{"formula": "Ga3AlN4", "sg": "P-43m", "case": "CB electrons", "xc": "HSE06 with spin–orbit coupling", "thermopower at 900 K for a doping level of 1e+18 cm⁻³ [μV K⁻¹]": -454, "thermopower at 900 K for a doping level of 1e+19 cm⁻³ [μV K⁻¹]": -260, "thermopower at 900 K for a doping level of 1e+20 cm⁻³ [μV K⁻¹]": -100}
{"formula": "Ni3Co2Cu", "sg": "P-3m1", "xc": "PBEsol", "min. optical phonon freq. at Γ (imag. as negative) [cm^-1]": 42.13}
{"formula": "Na4CuAuAs2", "sg": "C2/m", "case": "calculated at 300 K", "xc": "r2SCAN", "ω at 50% κph accumulation [cm^-1]": 35, "ω at 90% κph accumulation [cm^-1]": 125}
{"formula": "VRh6Ga", "sg": "P4/mmm", "case": "Ni_Rh (next to 8 Rh and 4 V), 1 in every 24 substituted", "xc": "HSE06", "remark": "doubtful: it includes the strain energy of another functional's geometry", "ΔE_sub [eV]": 0.3}
{"formula": "MgNi4CoO8", "sg": "P-1", "xc": "r2SCAN+U", "3d orbital population per Ni atom (occupied states)": 8.1, "centroid of the occupied Ni 3d PDOS (E_VBM = 0) [eV]": -2.95, "3d orbital population per Co atom (occupied states)": 6.9, "centroid of the occupied Co 3d PDOS (E_VBM = 0) [eV]": -3.85, "2p orbital population per O atom (occupied states)": 5.1, "centroid of the occupied O 2p PDOS (E_VBM = 0) [eV]": -3.38}
{"formula": "YFe3CoB", "sg": "P6/mmm", "xc": "r2SCAN", "2p orbital population per B atom (occupied states)": 2.9, "mean energy of the filled boron 2p states measured from the Fermi level [eV]": -3.42}
{"formula": "ZrCo5NiGe6", "sg": "Cmm2", "case": "(010) biaxial strain, ε = -1%", "xc": "PBEsol", "D(E) averaged from about 0.4 eV below to about 0.4 eV above EF [states/eV per atom]": 0.707, "spin polarization P close to the Fermi level [%]": 1.12, "max. atomic spin moment ms [μB]": 0.148, "total energy per atom referenced to zero strain [meV atom⁻¹]": 3.470, "average in-plane stress (tensile positive) [GPa]": -4.271}
{"formula": "half-Heusler LiZnN", "xc": "r2SCAN", "magnetic moment per atom [Bohr magnetons per atom]": 0.0}
{"formula": "Ca4PdSn", "sg": "C2/c", "xc": "r2SCAN", "saturation magnetisation μ_0M_s [T]": 0.017, "spin polarization at EF [%]": 15}
{"formula": "C19H16N2", "sg": "P-1", "xc": "r2SCAN+rVV10 shifted to the HSE06 gap", "RI (long-wavelength limit)": 1.88, "ε∞": 3.54, "n(589 nm)": 1.97, "long-wavelength birefringence": 0.435, "optical anisotropy Δn (589 nm)": 0.530, "V-number": 13}
{"formula": "Ag5Au12Al2", "sg": "Immm", "xc": "r2SCAN", "electric field gradient (EFG) Vzz at aluminum nuclei [×10²¹ V/m²]": -0.02}
{"formula": "4H-SiC", "sg": "P6_3mc", "xc": "r2SCANh", "theoretical Eg (direct) [eV]": 4.436, "experimental value": "SiC (3C, F-43m): smallest direct gap = 6.0 eV (298 K)"}
{"formula": "Ti2TaIr", "sg": "P42/mmc", "xc": "r2SCAN", "d ln M/d ln V": 1.86, "bulk modulus [GPa]": 204}
{"formula": "MgZn7Se8", "sg": "F-43m", "case": "N_Se, crystallographic site 16e, x/a = 0.13, y/b = 0.13, z/c = 0.13", "xc": "r2SCAN with HSE06 band edges", "remark": "further charges may be stable", "(1−/0) level relative to the valence band maximum [eV]": 0.17, "(1−/0) level's depth below the conduction band minimum [eV]": 2.33}
{"formula": "La6RhP2S3", "sg": "C2/m", "xc": "r2SCAN+rVV10", "interband contribution to ε2 at 3 eV": 8.1, "interband contribution to ε2 at 5 eV": 7.6}
{"formula": "kesterite Ag2ZnSnTe4", "xc": "r2SCAN", "Fröhlich polaron binding energy Ep (hole) [meV]": 4, "Fröhlich binding energy for electrons [meV]": 2}